Computed values

With PET-OMAD-S (machine-learned potential), we obtain for In₆P₅As in #25 a lowest optical-branch frequency at the BZ center (negative for an imaginary mode) of 45.12 cm^-1, a mean κ_lat (T = 300 K) of 30.53 W m-1 K-1 and an isotropic average of the lattice thermal conductivity tensor at room temperature in the absence of isotopic disorder of 30.66 W m-1 K-1.